Computed values

Formula; Symmetry; Functional; V/N [A^3/atom]
monoclinic Ag3 F2 I1; C2/m, #12; r2SCAN meta-GGA; 21.4